In2AlAs3 in P3m1 | GGA-PBEsol | volume of the unit cell: 158.0 Å³ | number of atoms in the cell: 6
rutile MoO2 in P42/mnm | mBEEF | volume of the unit cell: 68.43 Å³ | number of atoms in the cell: 6
CuGe2As3 in #44 | r²SCAN | volume of the unit cell: 264.1 Å³ | number of atoms in the cell: 12
MnHfNi2O6 in #146 | PET-OMat-S (machine-learned potential) (remark: not the ground state) | volume of the unit cell (hexagonal axes, Z = 3): 319.9 Å³
AsTe2 in C2 | r2SCAN+rVV10 | volume of the unit cell (36 atoms): 1044 Å³
CuZr4Mg in #123 | r2SCAN+SOC | volume of the unit cell: 127.8 Å³ | number of atoms in the cell: 6
TiZrS4 in #156 | rev-vdW-DF2 | volume of the unit cell: 251.9 Å³ | number of formula units Z: 2
2H-WSSe in P63mc | LDA+SOC | volume of the unit cell (6 atoms): 109.5 Å³ | volume per atom: 18.25 Å³
TaZr2ScBa4O12 in #139 | r²SCAN | volume of the unit cell (40 atoms): 578.0 Å³
In2O6BrCl in R3m | r²SCAN | volume of the unit cell (hexagonal axes): 531.5 Å³ | number of formula units Z: 3
Ba2CoB6O12 in R-3 | GGA-PBEsol | volume of the unit cell (hexagonal axes, 63 atoms): 708.6 Å³ | volume per atom: 11.25 Å³
Cr2B in #140 | revTPSS | volume of the unit cell (12 atoms): 110.2 Å³ | volume per atom: 9.180 Å³